Calculated properties

PbNb8O14 (Pbam) by r2SCAN => unit cell volume 568.1 Å³, number of atoms in the cell 46, volume per atom 12.35 Å³
Sn7GeO8 (Cm) by rev-vdW-DF2 => unit cell volume 562.4 Å³, number of atoms in the cell 32
Ni-Ag-In compound Ni4AgIn (Cmmm) by OFR2 => unit cell volume (Z = 2) 154.1 Å³
Zn4SSe2Te (I-42m) by PET-MAD-S 1.6 (machine-learned potential) => unit cell volume 371.7 Å³, number of atoms in the cell 16
Ga2Se5 (Cc) by optB86b-vdW => unit cell volume (28 atoms) 703.9 Å³
Ti4N3O (Cmmm) by LDA => unit cell volume (Z = 2) 147.0 Å³
SnMgS2 (I4mm) by MACE-MPA-0+D3(BJ) (machine-learned potential) => unit cell volume 167.6 Å³, number of formula units Z 2
scheelite-type CrErO4 by PBEsol => unit cell volume (Z = 4) 277.2 Å³
scandium nitride (P-6m2) by LAK => unit cell volume 24.01 Å³, number of formula units Z 1
TlFeS2 (C2/m) by r2SCAN+rVV10 => unit cell volume (Z = 4) 374.4 Å³
Hf4AuZnC2 (P-6m2) by r2SCAN => unit cell volume (Z = 1) 130.6 Å³
yttrium aluminum oxide (Y3AlO6) (Cmc21) by HSE06 => unit cell volume 519.6 Å³, number of formula units Z 4
W-Al compound WAl5 (P6322) by EAM (force field) => unit cell volume 202.6 Å³, number of formula units Z 2, volume per atom 16.89 Å³
rock-salt zinc oxide (Fm-3m) by LDA => unit cell volume (Z = 4) 74.51 Å³, volume per atom 9.314 Å³
molybdenum germanide (MoGe) (P6/mmm) by PBE => unit cell volume (6 atoms) 109.7 Å³
strontium manganese nitride (SrMnN2) (P21/c) by r2SCAN => unit cell volume 235.5 Å³, number of formula units Z 4, volume per atom 14.72 Å³